Compound; Space group; Method; Result
SrAgBi; P63/mmc, no. 194; r²SCAN+rVV10; "unit cell volume 177.2 Å³; number of atoms in the cell 6; volume per atom 29.54 Å³"
ScSn3Si4; Pm-3m, no. 221; PBE; "unit-cell volume 178.5 Å³; number of atoms in the cell 8; volume per atom 22.31 Å³"
γ-Ni2Zn11; -; r2SCAN; "unit cell volume 685.4 Å³; number of atoms in the cell 52"
ordered Sn0.375Si0.625; P-43m, no. 215; WC; unit cell volume (8 atoms) 203.0 Å³
Ag2Se; Cmcm, no. 63; r2SCAN; "unit cell volume (12 atoms) 230.9 Å³; volume per atom 19.24 Å³"
TaSn2; Fddd, no. 70; PBEsol; "cell volume V (Z = 16) 1049 Å³; volume per atom 21.86 Å³"
Li2Co2NiRh3; P-6m2, no. 187; PBEsol; unit-cell volume (Z = 1) 97.84 Å³
Au5Cu3Sn8; P-3m1, no. 164; PBE; "unit-cell volume (Z = 1) 360.0 Å³; volume per atom 22.50 Å³"